First-principles data

Calculations on C14 SrMg$_{2}$ with r2SCAN yield a ħω_p,a of 3.7 eV and an ω$_{p}$ (E ∥ c) of 3.4 eV.
Calculations on Ti4AuInN2 [P-6m2] with r2SCAN yield a Drude plasma frequency of 3.3 eV, a Fermi velocity v$_{F}$ (rms) of 0.33 ×10⁶ m/s, a DOS at E$_{F}$ summed over both spin channels of 0.53 per eV per atom, a total e–ph coupling constant of 0.38, a λ$_{tr}$ of 0.39 and a median phonon energy weighted by α_tr²F(ω)/ω of 29 meV.
With PBEsol + SOC, we obtain for La$_{2}$PtAuAl$_{6}$ [P4mm] a Drude plasma frequency of 3.7 eV, a Fermi velocity v$_{F}$ (rms) of 0.49 ×10⁶ m/s, a DOS at E$_{F}$ summed over both spin channels of 0.44 per eV per atom, a total e–ph coupling constant of 0.37, a λ$_{tr}$ of 0.36 and a median phonon energy weighted by α_tr²F(ω)/ω of 13 meV.
Calculations on SrMgIr2Si [P4/nmm] with PBEsol + SOC yield a Drude plasma frequency of 3.1 eV, a Fermi velocity v$_{F}$ (rms) of 0.50 ×10⁶ m/s, a DOS at E$_{F}$ summed over both spin channels of 0.27 per eV per atom, a total e–ph coupling constant of 0.17, a λ$_{tr}$ of 0.16 and a median phonon energy weighted by α_tr²F(ω)/ω of 14 meV.
Calculations on SrPd2Si2 [I4/mmm] with r2SCAN yield a Drude plasma frequency of 5.4 eV, a Fermi velocity v$_{F}$ (rms) of 0.62 ×10⁶ m/s, a logarithmic average phonon frequency ω$_{log}$ of 15 meV, an Allen–Dynes root-mean-square phonon frequency ω$_{2}$ of 21 meV, a λ⟨ω²⟩ of 260 meV² and a phonon energy at which the cumulative electron-phonon coupling λ(ω) reaches half its total of 13 meV.
With r2SCAN, we obtain for DyPd2Sn [Fm-3m] a Drude plasma frequency of 4.5 eV, a Fermi velocity v$_{F}$ (rms) of 0.57 ×10⁶ m/s, a logarithmic average phonon frequency ω$_{log}$ of 4.3 meV, an Allen–Dynes root-mean-square phonon frequency ω$_{2}$ of 6.1 meV, a λ⟨ω²⟩ of 58 meV² and a phonon energy at which the cumulative electron-phonon coupling λ(ω) reaches half its total of 3.7 meV.
Calculations on Nb$_{2}$Se [C2/m] with r2SCAN yield a Drude plasma frequency of 2.5 eV, a Fermi velocity v$_{F}$ (rms) of 0.29 ×10⁶ m/s, a logarithmic average phonon frequency ω$_{log}$ of 17 meV, an Allen–Dynes root-mean-square phonon frequency ω$_{2}$ of 19 meV, a λ⟨ω²⟩ of 230 meV² and a phonon energy at which the cumulative electron-phonon coupling λ(ω) reaches half its total of 18 meV.
Calculations on Ta5Mo4Mn [P4/mmm] with PBEsol + SOC yield a ħω_p,a of 7.0 eV and an ω$_{p}$ (E ∥ c) of 5.8 eV.
Calculations on BaAg$_{2}$Ge$_{2}$ [I4/mmm] with r2SCAN yield a ħω_p,a of 4.6 eV and an ω$_{p}$ (E ∥ c) of 6.1 eV.
Calculations on V-phase Sc$_{2}$AlSi$_{2}$ with r2SCAN yield a Drude plasma frequency of 3.3 eV, a Fermi velocity v$_{F}$ (rms) of 0.49 ×10⁶ m/s, a DOS at E$_{F}$ summed over both spin channels of 0.31 per eV per atom, a total e–ph coupling constant of 0.27, a λ$_{tr}$ of 0.29 and a median phonon energy weighted by α_tr²F(ω)/ω of 26 meV.
Calculations on froodite (PdBi$_{2}$) with r2SCAN yield a Drude plasma frequency of 4.8 eV, a Fermi velocity v$_{F}$ (rms) of 0.79 ×10⁶ m/s, a logarithmic average phonon frequency ω$_{log}$ of 7.1 meV, an Allen–Dynes root-mean-square phonon frequency ω$_{2}$ of 8.5 meV, a λ⟨ω²⟩ of 41 meV² and a phonon energy at which the cumulative electron-phonon coupling λ(ω) reaches half its total of 7.4 meV.
With r2SCAN, we obtain for LaRu2PN [Cmcm] a Drude plasma frequency of 3.7 eV, a Fermi velocity v$_{F}$ (rms) of 0.36 ×10⁶ m/s, a DOS at E$_{F}$ summed over both spin channels of 0.61 per eV per atom, a total e–ph coupling constant of 0.85, a λ$_{tr}$ of 0.86 and a median phonon energy weighted by α_tr²F(ω)/ω of 15 meV.
Calculations on DyOsB$_{2}$ [Pnma] with r2SCAN yield a ħω_p,a of 2.1 eV, a plasma frequency along the b axis of 1.9 eV and an ω$_{p}$ (E ∥ c) of 1.7 eV.
Calculations on Ho$_{2}$Pd$_{2}$Pb [P4/mbm] with r2SCAN yield a ħω_p,a of 3.8 eV and an ω$_{p}$ (E ∥ c) of 5.6 eV.
Calculations on Ba2Mg16Al [R3m] with r2SCAN yield a ħω_p,a of 2.8 eV and an ω$_{p}$ (E ∥ c) of 3.0 eV.
Calculations on B2 LaMg with r2SCAN yield a Drude plasma frequency of 3.6 eV, a Fermi velocity v$_{F}$ (rms) of 0.37 ×10⁶ m/s, a DOS at E$_{F}$ summed over both spin channels of 1.14 per eV per atom, a total e–ph coupling constant of 0.62, a λ$_{tr}$ of 0.68 and a median phonon energy weighted by α_tr²F(ω)/ω of 8.4 meV.
Calculations on CaPd$_{5}$As$_{2}$ [Immm] with r2SCAN yield a Drude plasma frequency of 3.4 eV, a Fermi velocity v$_{F}$ (rms) of 0.31 ×10⁶ m/s, a DOS at E$_{F}$ summed over both spin channels of 0.76 per eV per atom, a total e–ph coupling constant of 0.90, a λ$_{tr}$ of 0.83 and a median phonon energy weighted by α_tr²F(ω)/ω of 10 meV.
Calculations on YNiSi [Pnma] with r2SCAN yield a Drude plasma frequency of 3.5 eV, a Fermi velocity v$_{F}$ (rms) of 0.38 ×10⁶ m/s, a DOS at E$_{F}$ summed over both spin channels of 0.56 per eV per atom, a total e–ph coupling constant of 0.45, a λ$_{tr}$ of 0.47 and a median phonon energy weighted by α_tr²F(ω)/ω of 16 meV.
With PBEsol + SOC, we obtain for Mg$_{4}$RuIrGe$_{2}$ [P$\bar{6}$m2] a ħω_p,a of 5.6 eV and an ω$_{p}$ (E ∥ c) of 2.4 eV.
With r2SCAN, we obtain for fcc Ir [Fm$\bar{3}$m] a Drude plasma frequency of 10.8 eV, a Fermi velocity v$_{F}$ (rms) of 0.86 ×10⁶ m/s, a DOS at E$_{F}$ summed over both spin channels of 0.86 per eV per atom, a total e–ph coupling constant of 0.43, a λ$_{tr}$ of 0.49 and a median phonon energy weighted by α_tr²F(ω)/ω of 18 meV. Experiment gives Ir (Fm-3m) an electron–phonon coupling constant of 0.35 (fcc).
Calculations on rhombohedral B$_{13}$C$_{2}$ with r2SCAN yield a Drude plasma frequency of 3.2 eV, a Fermi velocity v$_{F}$ (rms) of 0.38 ×10⁶ m/s, a logarithmic average phonon frequency ω$_{log}$ of 69 meV, an Allen–Dynes root-mean-square phonon frequency ω$_{2}$ of 80 meV, a λ⟨ω²⟩ of 5000 meV² and a phonon energy at which the cumulative electron-phonon coupling λ(ω) reaches half its total of 76 meV.
Calculations on Zr$_{2}$Ir [I4/mcm] with PBEsol + SOC yield a Drude plasma frequency of 3.1 eV, a Fermi velocity v$_{F}$ (rms) of 0.23 ×10⁶ m/s, a logarithmic average phonon frequency ω$_{log}$ of 10 meV, an Allen–Dynes root-mean-square phonon frequency ω$_{2}$ of 12 meV, a λ⟨ω²⟩ of 250 meV² and a phonon energy at which the cumulative electron-phonon coupling λ(ω) reaches half its total of 9.9 meV.
With r2SCAN, we obtain for beta1-Cu$_{3}$Al a Drude plasma frequency of 9.3 eV, a Fermi velocity v$_{F}$ (rms) of 1.24 ×10⁶ m/s, a DOS at E$_{F}$ summed over both spin channels of 0.26 per eV per atom, a total e–ph coupling constant of 0.30, a λ$_{tr}$ of 0.34 and a median phonon energy weighted by α_tr²F(ω)/ω of 12 meV.
Calculations on half-Heusler MgPtSb [F-43m] with PBEsol + SOC yield a Drude plasma frequency of 5.7 eV, a Fermi velocity v$_{F}$ (rms) of 0.80 ×10⁶ m/s, a logarithmic average phonon frequency ω$_{log}$ of 12 meV, an Allen–Dynes root-mean-square phonon frequency ω$_{2}$ of 16 meV, a λ⟨ω²⟩ of 89 meV² and a phonon energy at which the cumulative electron-phonon coupling λ(ω) reaches half its total of 11 meV.